monoclinic VSeF<sub>2</sub> [P2<sub>1</sub>, no. 4]; r²SCAN+U+rVV10; ΔE<sub>f</sub>: -2.2 eV atom⁻¹